Al8 Fe4 Nd1 (I4/mmm, no. 139) by r2SCAN meta-GGA => perceptual lightness L* 75, CIE a* 4, CIELAB b* 1, C* (CIELAB color) 4
Os1 Si2 (C2/m, no. 12) by r2SCAN meta-GGA => perceptual lightness L* 71, CIE a* 0.00, CIELAB b* -4, C* (CIELAB color) 4
Co1 Fe1 Ge1 Zn1 (I-4m2, no. 119) by r2SCAN meta-GGA => perceptual lightness L* 76, CIE a* 1, CIELAB b* 4, C* (CIELAB color) 4
Al1 Au4 Sn1 Zn2 (R-3m, no. 166) by r2SCAN meta-GGA => perceptual lightness L* 91, CIE a* 2, CIELAB b* 0.00, C* (CIELAB color) 2